Calculated properties

r²SCAN run on orthorhombic BaCuGdTe3 in Cmcm, orthorhombic finished: total spin moment per formula unit = 0.00 μB